Computed values

- Cs₂LiNpI₆ (space group R3̄m, rhombohedral), 237Np Mössbauer spectrum: r2SCAN meta-GGA isomer shift against NpAl2 (Np) 27 mm/s
- AgGeBO₄ (space group I4̄, tetragonal), holes: HSE06 + spin-orbit coupling highest power factor over relaxation time (300 K) 26 ×10¹⁰ W/(m K² s), highest power factor over relaxation time (600 K) 34 ×10¹⁰ W/(m K² s), highest power factor over relaxation time (900 K) 31 ×10¹⁰ W/(m K² s)
- Al5As4Sb (space group Imm2), +1.2% biaxial strain in the (001) plane: DFT-LDA energy relative to the unstrained cell 2.080 meV/atom, mean in-plane stress, positive in tension 1.198 GPa
- Y₅Ge₃/ZnO(0001) interface: r2SCAN meta-GGA interface energy -4.02 J/m²
- Na₂Al₂Po₃Te (space group Fmm2, orthorhombic): r2SCAN meta-GGA formation energy -0.66 eV per atom
- Fe₂HfSi₂ (space group Pbcm, orthorhombic), (010) slab, 10.4 Å film: r2SCAN meta-GGA (remark: doubtful) calculated band gap 0.00 eV
- MgAs₃P (space group Pc, monoclinic): SCAN+rVV10 median energy of the optical transitions 4.048 eV
- scandium triiodide (space group R3̄, rhombohedral), substitutional vanadium on the scandium site: HSE06 hybrid DFT transition level above valence band (0/-1) 1.37 eV, transition level below conduction band (0/-1) 1.68 eV